At the DFT (r2SCAN) level, monoclinic CoGa2Y2 in C2/m shows a Co–Ga nearest-neighbor distance of 2.43 Å and an Y–Ga nearest-neighbor distance of 2.97 Å. At the DFT (r2SCAN) level, FeCu4Zn5 in P4/mmm shows a Cu–Zn nearest-neighbor distance of 2.56 Å and a Fe–Zn nearest-neighbor distance of 2.62 Å. According to DFT (r2SCAN), rhombohedral AgMnSe2 in R3m has an Ag–Se nearest-neighbor distance of 2.52 Å and a Mn–Se nearest-neighbor distance of 2.56 Å. At the DFT (r2SCAN) level, monoclinic Ca2GeRhSn in C2/m shows a Rh–Ge nearest-neighbor distance of 2.45 Å, a Rh–Sn nearest-neighbor distance of 2.78 Å, a Ca–Ge nearest-neighbor distance of 3.00 Å and a Ca–Rh nearest-neighbor distance of 3.04 Å.